Calculations on AuIrSe4 (P2/m) with DFT-r2SCAN yield a volume of the conventional unit cell of 132.7 Å³ and a number of formula units Z of 1.

Calculations on Fe (I4/mmm) with DFT-PBE yield a conventional cell volume of 21.53 Å³, a number of atoms in the cell of 2 and a volume per atom of 10.76 Å³.

With DFT-PBE, we obtain for HfTi3O8 (P-4m2) a volume of the conventional unit cell of 147.8 Å³, a number of atoms in the cell of 12 and a volume per atom of 12.32 Å³.

With DFT (LDA), we obtain for CuScSe2 (P3m1) (remark: doubtful: it relaxed to a cell whose proportions differ from the given one's by over 8%) a cell volume (Z = 1) of 86.45 Å³.

Calculations on Ag3Sn4Se8 (C2/m) with r2SCAN+rVV10 yield a unit cell volume of 718.5 Å³ and a number of atoms in the cell of 30.

With DFT-PBE, we obtain for CoRuAl2 (P4/mmm) a cell volume V (Z = 1) of 50.86 Å³.

Calculations on Y2Sc2InGa2N7 (Imm2) with MACE-MPA-0 (machine-learned potential) yield a unit-cell volume of 341.9 Å³ and a number of atoms in the cell of 28.

Calculations on TlCl (Pm-3m) with DFT-PBE yield a unit-cell volume (2 atoms) of 59.30 Å³.

With DFT-r2SCAN, we obtain for TiHfTaGe6 (P2) a conventional cell volume (Z = 1) of 147.8 Å³.

With HISS, we obtain for Ga5P3Sb2 (R3m) a volume of the unit cell (hexagonal axes) of 693.8 Å³, a number of formula units Z of 3 and a volume per atom of 23.13 Å³.

With DFT-r2SCAN, we obtain for MnFe3 (P-6m2) a unit-cell volume (4 atoms) of 39.94 Å³.

With r2SCAN+D3(BJ), we obtain for Rb2Sc2F4BrCl3 (I4mm) a unit-cell volume (Z = 2) of 563.1 Å³.

Calculations on NbW2S6 (Cm) with rVV10 yield a volume of the conventional unit cell of 340.6 Å³ and a number of atoms in the cell of 18.

Calculations on AlSn (R-3m) with PBE+D3(BJ) yield a cell volume V (hexagonal axes, 6 atoms) of 131.8 Å³ and a volume per atom of 21.97 Å³.

Calculations on Rb2Gd2Ti3O10 (I4/mmm) with DFT-PBE yield a cell volume V of 465.1 Å³ and a number of formula units Z of 2.

With DFT-PBEsol, we obtain for YZr3 (P63/mmc) a conventional cell volume (8 atoms) of 193.1 Å³.